compound	space group	case	theory	remark	maximum PF/τ at room temperature [×10¹⁰ W/(m K² s)]	maximum PF/τ at 600 K [×10¹⁰ W/(m K² s)]	maximum PF/τ at 900 K [×10¹⁰ W/(m K² s)]
CuC₄ONH₇Cl	C2/m	p-type carriers	HSE06 with spin–orbit coupling	The holes are so heavy that they may hop rather than move in bands, which the calculation assumes	11	11	9.8